Task: estimate the r²SCAN result for KIr(HF2)F4 (space group P1).
Answer: average QTAIM atomic volume of K 20.0 Å3, average QTAIM atomic volume of Ir 12.2 Å3, average QTAIM atomic volume of H 0.8 Å3 and average QTAIM atomic volume of F 14.9 Å3